r2SCAN+rVV10 gives Sc2Te3 in R-3m a magnetic moment per atom of 0.00 μB/atom.